First-principles data

r²SCAN gives AgBiSCl2 [Cmcm, orthorhombic] a cell volume (20 atoms) of 486.8 Å³.
r²SCAN gives lithium cyanide [Pnma, orthorhombic] a cell volume V of 209.5 Å³, a number of formula units Z of 4 and a volume per atom of 17.46 Å³.
SevenNet-l3i5 (machine-learned potential) gives BaCaSe2 [R-3m] a volume of the conventional unit cell (hexagonal axes, 12 atoms) of 380.5 Å³.
PBEsol+D3(BJ) gives cadmium indium selenide [P-42m, tetragonal] a unit-cell volume of 187.0 Å³ and a number of formula units Z of 1.
r²SCAN gives Rb2Ta15O32 [R-3, rhombohedral] a cell volume (hexagonal axes, Z = 3) of 1905 Å³.
LDA predicts that PbB2Se4 [I422, tetragonal] has a cell volume (14 atoms) of 290.8 Å³.
r²SCAN+U gives molybdenum dioxide [I41/amd, tetragonal] a cell volume of 155.3 Å³, a number of formula units Z of 4 and a volume per atom of 12.94 Å³.
MACE-MPA-0 (machine-learned potential) predicts that ZrSi4C3Ge2 [P3m1, trigonal] has a unit cell volume (10 atoms) of 141.5 Å³.
r²SCAN+rVV10 predicts that Ca3O2(OH)2 [P63mc, hexagonal] has a conventional cell volume of 214.9 Å³, a number of atoms in the cell of 18 and a volume per atom of 11.94 Å³.
SevenNet-l3i5 (machine-learned potential) gives Y3InN4 [R-3m, rhombohedral] a unit-cell volume (hexagonal axes, Z = 3) of 344.8 Å³.
PET-OMat-S (machine-learned potential) predicts that SmAlGe [I41md, tetragonal] has a unit cell volume of 262.7 Å³, a number of atoms in the cell of 12 and a volume per atom of 21.89 Å³.
r²SCAN+rVV10 gives SnNb2S4 [R-3m, rhombohedral] a unit cell volume (hexagonal axes, Z = 3) of 422.7 Å³.